DFT-r2SCAN run on La5Pt2As (I4/mcm, tetragonal) finished: shortest La–Pt distance = 3.02 Å, shortest La–As distance = 3.31 Å
HSE06 + SOC run on CuBe2GaTe4 (I-42m), electrons finished: max. power factor/τ (Seebeck magnitude ≥ 100 μV/K, T = 300 K) = 2.3 ×10¹⁰ W/(m K² s), max. power factor/τ (Seebeck magnitude ≥ 100 μV/K, T = 600 K) = 6.2 ×10¹⁰ W/(m K² s), max. power factor/τ (Seebeck magnitude ≥ 100 μV/K, T = 900 K) = 21 ×10¹⁰ W/(m K² s)
DFT-r2SCAN run on MgBe2N2 (P-3m1, trigonal) finished: shear modulus G = 182 GPa, Young's modulus E = 418 GPa, Poisson's ratio σ = 0.15, volumetric mass density = 3.09 g/cm^3, bulk modulus = 198 GPa, universal anisotropy index (5G_V/GR + KV/KR − 6) = 0.21
r2SCAN+rVV10 run on Cs2SrCd2S4 (C2/m, monoclinic) finished: 5p orbital population per Cs atom (occupied states) = 6.0, occupied Cs 5p band centre relative to the VBM = -7.89 eV, 4d orbital population per Cd atom (occupied states) = 10, occupied Cd 4d band centre relative to the VBM = -7.79 eV, 3p orbital population per S atom (occupied states) = 5.3, occupied S 3p band centre relative to the VBM = -1.42 eV
DFT-r2SCAN run on (100)-oriented Ag8InGa7O16 surface (P1, triclinic) finished: surface energy σ = 0.97 J/m²
r2SCAN+U run on Rb5Pu3O12 (P-62m, hexagonal) finished: orbital-resolved DOS at EF for Pu 6d (eV⁻¹ per Pu atom) = 0.007, orbital-resolved DOS at EF for Pu 5f (eV⁻¹ per Pu atom) = 0.15, orbital-resolved DOS at EF for O 2p (eV⁻¹ per O atom) = 0.030
r2SCAN+rVV10 run on Ba2AmS6 (P42/nmc, tetragonal) finished: m* of holes parallel to the (001) plane = 0.73 m₀
r2SCAN+rVV10 run on C15H10N4 (P-1, triclinic) finished: cell volume per atom = 10.7 Å^3/atom
HSE06 + SOC run on Al0.125Ga0.875As0.4375Sb0.5625/Al0.5625In0.4375As interface, coherently strained to (001)-oriented AlAs0.5Sb0.5 finished: Ec(In0.4375Al0.5625As) - Ec(Al0.125Ga0.875As0.4375Sb0.5625) = -0.0241 eV, Ev(Al0.125Ga0.875As0.4375Sb0.5625) - Ev(In0.4375Al0.5625As) = 0.654 eV, calculated band gap of Al0.125Ga0.875As0.4375Sb0.5625 = 0.840 eV, calculated band gap of Al0.5625In0.4375As = 1.47 eV
DFT-r2SCAN run on ScTiFe4 (F-43m, cubic) finished: unscreened plasma energy of the conduction electrons = 3.57 eV, lowest plasmon excitation energy = 9.33 eV, Q_LSP (−ε′/ε″) at 633 nm = 0.19, αs (opaque sample) = 40 %, fraction of daylight transmitted by a 10-nm-thick film = 20 %, average interband contribution to Im(ε) in the 800–2500 nm range = 40
DFT-r2SCAN run on MgGeO3 ilmenite finished: phonon contribution to the Helmholtz free energy (T = 50 K) = 79 meV/atom, phonon contribution to the Helmholtz free energy (T = 100 K) = 79 meV/atom, phonon contribution to the Helmholtz free energy (T = 200 K) = 74 meV/atom, phonon contribution to the Helmholtz free energy (T = 298 K) = 63 meV/atom, phonon contribution to the Helmholtz free energy (T = 600 K) = -4 meV/atom, phonon contribution to the Helmholtz free energy (T = 1000 K) = -148 meV/atom
DFT-r2SCAN run on CaHf2WO8 (Cmmm, orthorhombic) finished: E_hull = 117 meV/atom, cohesion energy = 7.01 eV/atom, volumetric mass density = 7.77 g/cm^3, formation enthalpy with spin-orbit coupling = -3.214 eV/atom